We ran r²SCAN on Sb_Te in Rb1 Sc1 Te2 (space group R-3m) (sublattice concentration 1/14) (remark: doubtful: the k-mesh, or the interpolation on it, may be too coarse) and found that its average distance from the dopant site to its 3 nearest neighbors is 2.921 Å.